With r2SCAN meta-GGA, we obtain for Al3Ge2PbSr3Zn6 (Fmm2) a N(E) within ~0.4 eV of EF of 0.256 states/eV per atom. Calculations on Mo4Ni3 (Cmmm) with DFT (PBEsol) (remark: doubtful: the cells may be in different spin or electronic states, so their differences needn't come from the stated change) yield a N(E) within ~0.4 eV of EF of 1.122 states/eV per atom. With HSE06 hybrid DFT, we obtain for C3HfNbTa (P4mm) a N(E) within ~0.4 eV of EF of 0.245 states/eV per atom. Calculations on Ga2NiRuSc2 (Pmma) (superlattice period 1 + 1) with DFT-LDA yield a N(E) within ~0.4 eV of EF of 0.821 states/eV per atom. With HSEsol, we obtain for Ta incorporated on the Ge sublattice in Ge3Ti5 (P63/mcm) (1 in every 12 substituted) a N(E) within ~0.4 eV of EF of 0.478 states/eV per atom. With r2SCAN meta-GGA, we obtain for a neutral As vacancy defect (site 4 of 6) in As6Mo3Nb (Cm) (30-atom simulation cell) a N(E) within ~0.4 eV of EF of 0.446 states/eV per atom. With MGGAC, we obtain for Hf incorporated on the Ta sublattice (next to 4 Ir and 4 Mo) in IrMo3Ta4 (Pmmm) (25% Hf substitution) (remark: doubtful: the average over energy may be far from the value at the Fermi level itself, and can even change the other way) a N(E) within ~0.4 eV of EF of 0.599 states/eV per atom. With r2SCAN meta-GGA, we obtain for AgCu2Ni3 (P-3m1) (in the CoNi3Cu2 lattice) a N(E) within ~0.4 eV of EF of 0.833 states/eV per atom, a spin polarization P close to the Fermi level of -52.26 %, an isotropic shear modulus μ (Hill approximation) of 87.56 GPa, an E_VRH of 236.7 GPa, an elastic stiffness coefficient c11 of 438.6 GPa and an elastic stiffness coefficient c12 of 203.6 GPa. With HSE06 hybrid DFT, we obtain for NbPt2S8Sn (P2/m) a N(E) within ~0.4 eV of EF of 0.157 states/eV per atom. With DFT (PBEsol), we obtain for In substituting for Ga (3-fold site) in BaMg2Ga6 (Immm) (1 in 24) a N(E) within ~0.4 eV of EF of 0.336 states/eV per atom. With r2SCAN meta-GGA, we obtain for O3RbRu (R-3m) a N(E) within ~0.4 eV of EF of 0.368 states/eV per atom. With DFT-LDA, we obtain for NOY4 (F222) a N(E) within ~0.4 eV of EF of 0.779 states/eV per atom.